Calculated properties

With r²SCAN, we obtain for ZrIrSn [P-62m, No. 189] a volume of the unit cell (9 atoms) of 173.5 Å³.

Calculations on CsSrClI2 [P4/mmm, No. 123] with GGA-PBE yield a volume of the unit cell (Z = 1) of 242.1 Å³.

With r2SCAN+D4, we obtain for 2H-tungsten diselenide [P6_3/mmc, No. 194] a volume of the unit cell (Z = 2) of 124.9 Å³.

With r²SCAN, we obtain for La2ScAlO6 [R-3] a volume of the unit cell (hexagonal axes) of 362.3 Å³ and a number of atoms in the cell of 30.

Calculations on HfTaMoC3 [P3m1, No. 156] with r²SCAN yield a volume of the unit cell (6 atoms) of 67.56 Å³.

Calculations on Ca3Al2Ge2 [Immm, No. 71] with r²SCAN yield a volume of the unit cell of 346.6 Å³, a number of formula units Z of 2 and a volume per atom of 24.76 Å³.

With GGA-PBE, we obtain for Na2Sr6BiSbO12 [R-3, No. 148] a volume of the unit cell (hexagonal axes, Z = 3) of 1017 Å³.

Calculations on MgCoSi [Pnma, No. 62] with r²SCAN yield a volume of the unit cell of 164.4 Å³ and a number of atoms in the cell of 12.

With MACE-MPA-0 (machine-learned potential), we obtain for BaCaI4 [Cmmm, No. 65] a volume of the unit cell of 610.2 Å³ and a number of formula units Z of 2.

With r²SCAN, we obtain for B1 silver(I) chloride a volume of the unit cell of 170.5 Å³, a number of atoms in the cell of 8 and a volume per atom of 21.31 Å³.

Calculations on CrPS2 [C2/m, No. 12] with HSE12s yield a volume of the unit cell (Z = 2) of 147.2 Å³.

With rigid-ion Morse (force field), we obtain for Li2O [P42/mnm] a volume of the unit cell of 59.81 Å³ and a number of atoms in the cell of 6.